formula & symmetry & system & theory & remark & average electron effective mass [m0] \\
\hline
rhombohedral IrO$_6$ScSr$_3$ & No. 167 & - & r²SCAN & - & 1.40 \\
half-Heusler PtSnTi & - & - & r²SCAN & - & 0.82 \\
rhombohedral NiPtSi$_2$Ti$_2$ & No. 160 & - & LAK & - & 3.56 \\
As4S7 & P-1 & - & rVV10 & doubtful & 0.24 \\
cubic O$_8$Te$_3$Ti & No. 206 & - & r²SCAN & - & 2.30 \\
orthorhombic Cl$_5$Li$_2$Y & No. 63 & - & r2SCAN+rVV10 & - & 2.00 \\
orthorhombic BaGe$_2$ & No. 62 & - & HSE06 with spin-orbit coupling where it matters, over all directions & - & 0.46 \\
monoclinic O$_6$Se$_2$Y & No. 14 & - & r²SCAN & - & 9.60 \\
tetragonal C$_4$CoHgN$_4$Se$_4$ & No. 82 & (001) in-plane biaxial strain of +0.8% & GGA-PBEsol & doubtful: it relaxed to a cell whose proportions differ from the given one's by over 8% & 2.40 \\
monoclinic AlCaO$_6$ScSi & No. 14 & - & r²SCAN & - & 4.40 \\
monoclinic ordered In$_2$Se$_{2.5}$S$_{0.5}$ & No. 6 & - & r²SCAN & - & 0.15 \\
hexagonal MoSe$_6$W$_2$ & No. 187 & pressure: 1 GPa & rev-vdW-DF2 & - & 0.53 \\
tetragonal CsDyTe$_4$ & No. 125 & - & r2SCAN+rVV10 & - & 0.60 \\
SrCaNI & P63mc & - & GGA-PBEsol & - & 0.64 \\
RbK3Po2 & P-4m2 & - & GGA-PBEsol & - & 0.25 \\
KLuBeF6 & P21/m & - & r²SCAN & - & 0.61 \\
tetragonal H$_5$InK$_2$ & No. 123 & - & BLYP & - & 0.42 \\
monoclinic Br$_4$O$_3$U$_2$ & No. 12 & - & r2SCAN+rVV10 & - & 8.50 \\
trigonal Ac$_2$I$_2$Si & No. 164 & (0001) in-plane biaxial strain of -2% & rMS-RPBEl & - & 0.29 \\
triclinic GeO$_2$ & No. 1 & - & r²SCAN & - & 0.48 \\
LiPaPd2As2 & P-3m1 & - & r²SCAN & - & 1.90 \\
orthorhombic CoO$_4$RhZn & No. 74 & - & r2SCAN+U & - & 0.82 \\
C5H3Cl2HgI2As & C2/c & - & r2SCAN+D3(BJ) & - & 1.10 \\
C11H11N5O4 & P-1 & - & r2SCAN+rVV10 & - & 10.00 \\
monoclinic AgCoF$_6$Ni & No. 15 & - & r2SCAN+U & - & 13.00 \\
SrLiAuGeS2Se2 & P1 & - & GGA-PBEsol & - & 0.42 \\
monoclinic Cr$_2$Rb$_3$S$_6$Sc & No. 12 & - & r²SCAN & - & 2.40 \\
hexagonal GaS & - & uniaxial strain ε = +1.5% along [11-20] & r2SCAN+D3(BJ) & - & 0.45 \\
triclinic PScSe$_4$ & No. 2 & - & r2SCAN+rVV10 & - & 0.85 \\
rhombohedral BrCaNSr & No. 160 & - & GGA-PBEsol & - & 0.54 \\
monoclinic F$_5$HK$_6$ & No. 12 & - & r²SCAN & - & 1.80 \\
cubic Ca$_2$H$_6$Ru & No. 225 & - & WC & - & 0.67 \\